r2SCAN+D3(BJ) gives Pt3SnS8 [C2/m] a formation energy of -0.55 eV per atom.
PBEsol predicts that Heusler Ni2NbGa [Fm-3m] has a formation energy of -0.38 eV per atom.
LDA predicts that Au2MgSiSe4 [Pmn21] (remark: doubtful: it includes the strain energy of another functional's geometry) has a formation energy of -0.37 eV per atom.
r²SCAN gives Zn2LaCa [Fm-3m] a formation energy of -0.32 eV per atom.